{"compound": "Zr2WTi2C5", "space_group": "R3m", "system": "neutral C vacancy (next to 3 Ti and 3 Zr), 40-atom cell", "method": "HSEsol", "mean density of states in a window of roughly ±0.4 eV centred on EF [states/eV per atom]": 0.236}
{"compound": "ordered BaMg0.5Zn1.5Al2", "space_group": "P-4m2", "system": "neutral native Al interstitial (Al_i), 30-atom supercell", "method": "GGA-PBEsol", "mean density of states in a window of roughly ±0.4 eV centred on EF [states/eV per atom]": 0.415}
{"compound": "Lu8AsPS4", "space_group": "Amm2", "system": "with the lattice vectors of Sc8AsPS4", "method": "vdW-DF-C09", "mean density of states in a window of roughly ±0.4 eV centred on EF [states/eV per atom]": 0.462}
{"compound": "ordered Mg0.5Zn0.5Sc", "space_group": "P4/mmm", "system": "neutral Sc antisite on the Zn site (Sc_Zn), 32-atom supercell", "method": "r²SCAN", "mean density of states in a window of roughly ±0.4 eV centred on EF [states/eV per atom]": 0.977}